{"compound": "Al₂Rh₂Ca", "space_group": "P4/mbm", "method": "r2SCAN meta-GGA", "reflectivity at 450 nm [%]": 42, "reflectivity at 550 nm [%]": 48, "reflectivity at 633 nm [%]": 54, "reflectivity at 650 nm [%]": 55}